Calculated properties

r2SCAN meta-GGA predicts that SrVTeO6 (P312) has an electrons per atom (filled shells, O 2p) of 5.0 and a band centre from the valence band top (filled shells, O 2p) of -4.04 eV.

r2SCAN+rVV10 predicts that SrRhPdBi2 (P21/m) has an electrons per atom (filled shells, Bi 6p) of 3.5 and a band centre from the Fermi level (filled shells, Bi 6p) of -3.21 eV.

r2SCAN meta-GGA predicts that the lanthanum iridium tin germanide La$_{3}$IrSn$_{3}$Ge$_{2}$ (P-62m) has an electrons per atom (filled shells, Ge 4p) of 2.7 and a band centre from the Fermi level (filled shells, Ge 4p) of -2.51 eV.

r2SCAN meta-GGA predicts that YAu4GaAl2 (R-3m) has an electrons per atom (filled shells, Y 4d) of 2.1, a band centre from the Fermi level (filled shells, Y 4d) of -2.56 eV, an electrons per atom (filled shells, Au 5d) of 9.6, a band centre from the Fermi level (filled shells, Au 5d) of -5.37 eV, an electrons per atom (filled shells, Ga 4s) of 1.3 and a band centre from the Fermi level (filled shells, Ga 4s) of -6.41 eV.

r2SCAN+rVV10 predicts that the cesium silver arsenide Cs$_{3}$Ag$_{3}$As$_{2}$ (R-3m) has an electrons per atom (filled shells, Cs 5p) of 6.0, a band centre from the valence band top (filled shells, Cs 5p) of -9.13 eV, an electrons per atom (filled shells, Ag 4d) of 9.9, a band centre from the valence band top (filled shells, Ag 4d) of -3.78 eV, an electrons per atom (filled shells, As 4s) of 1.8 and a band centre from the valence band top (filled shells, As 4s) of -9.67 eV.

r2SCAN meta-GGA gives the lanthanum palladium germanide LaPd$_{2}$Ge$_{2}$ (P4/nmm) an electrons per atom (filled shells, Ge 4s) of 1.4, a band centre from the Fermi level (filled shells, Ge 4s) of -8.77 eV, an electrons per atom (filled shells, Ge 4p) of 2.8 and a band centre from the Fermi level (filled shells, Ge 4p) of -3.08 eV.

r2SCAN+rVV10 predicts that Y4SbSe2 (Cmcm) has an electrons per atom (filled shells, Se 4p) of 4.5 and a band centre from the Fermi level (filled shells, Se 4p) of -5.11 eV.

r2SCAN+U gives NiCo$_{2}$AsO$_{6}$ (R3) an electrons per atom (filled shells, As 4p) of 1.1, a band centre from the valence band top (filled shells, As 4p) of -6.24 eV, an electrons per atom (filled shells, O 2p) of 5.1 and a band centre from the valence band top (filled shells, O 2p) of -3.64 eV.

r2SCAN+rVV10 predicts that C$_{16}$H$_{30}$NiO$_{6}$ (P-1) has an electrons per atom (filled shells, Ni 3d) of 8.2, a band centre from the valence band top (filled shells, Ni 3d) of -1.56 eV, an electrons per atom (filled shells, H 1s) of 0.6, a band centre from the valence band top (filled shells, H 1s) of -5.87 eV, an electrons per atom (filled shells, C 2p) of 2.8 and a band centre from the valence band top (filled shells, C 2p) of -5.77 eV.

r2SCAN meta-GGA gives the yttrium zinc nitride Y$_{3}$ZnN (Pnma) an electrons per atom (filled shells, Y 4d) of 2.0, a band centre from the Fermi level (filled shells, Y 4d) of -1.95 eV, an electrons per atom (filled shells, Zn 3d) of 9.9, a band centre from the Fermi level (filled shells, Zn 3d) of -7.01 eV, an electrons per atom (filled shells, N 2p) of 4.2 and a band centre from the Fermi level (filled shells, N 2p) of -3.75 eV.

r2SCAN meta-GGA predicts that the barium silver indium oxide Ba$_{2}$AgInO$_{4}$ (P4/mmm) has an electrons per atom (filled shells, In 5p) of 0.7, a band centre from the valence band top (filled shells, In 5p) of -3.58 eV, an electrons per atom (filled shells, O 2p) of 5.2 and a band centre from the valence band top (filled shells, O 2p) of -1.98 eV.

r2SCAN meta-GGA predicts that HfPt12Sn3 (P4/mmm) has an electrons per atom (filled shells, Hf 5d) of 2.9, a band centre from the Fermi level (filled shells, Hf 5d) of -4.06 eV, an electrons per atom (filled shells, Pt 5d) of 9.0, a band centre from the Fermi level (filled shells, Pt 5d) of -3.58 eV, an electrons per atom (filled shells, Sn 5s) of 1.4 and a band centre from the Fermi level (filled shells, Sn 5s) of -8.35 eV.